Calculated properties

We ran HSE06 on hexagonal Fe6 Ge4 Nb1 Si2 (P6/mmm, hexagonal) and found that its calculated band gap is 0.00 eV. We ran HSE06 on tetragonal In2GaF5 (indium gallium fluoride) (I4mm, tetragonal) (uniaxial [110] strain of +2%) and found that its calculated band gap is 3.38 eV. We ran HSE06 on monoclinic Tb5Mn2O12 (terbium manganese oxide) (C2/m, monoclinic) (remark: 4f levels left out) and found that its calculated band gap is 0.19 eV. When tetragonal As4 Be2 Ge1 Si1 (I-4, tetragonal) is calculated with HSE06, the calculated band gap is 1.28 eV. When a (100)-oriented tetragonal Ca2 Cu1 Fe1 O3 Se1 surface (P4/nmm, tetragonal) (3.8 Å thick) is calculated with HSE03, the calculated band gap is 0.00 eV. When monoclinic radon(IV) fluoride (P21/c, monoclinic) is calculated with HSE06, the calculated band gap is 4.40 eV. We ran HSE06 on the (010) facet of monoclinic V9W intermetallic (P21/m, monoclinic) (6.3 Å thick) and found that its calculated band gap is 0.00 eV. When tetragonal Na2BaSrAs2 (sodium barium strontium arsenide) (P-4m2, tetragonal) is calculated with PBEsol, the calculated band gap is 0.80 eV. When monoclinic As1 La4 P1 Sb2 (P2/m, monoclinic) is calculated with r²SCAN+rVV10, the calculated band gap is 0.00 eV. We ran HSE06 on tetragonal CaThN2 (calcium thorium nitride) (I41/amd, tetragonal) and found that its calculated band gap is 1.90 eV. When CoPt2Ni (C2/m) is calculated with r²SCAN, the calculated band gap is 0.00 eV. When rhombohedral Mo1 P4 Si1 (R3m, rhombohedral) is calculated with G0W0 with spin-orbit coupling, the calculated band gap is 0.59 eV.